DFT results

hexagonal SrCuBi [P63/mmc, no. 194] / r2SCAN+rVV10 / D(EF): 0.012 per eV per atom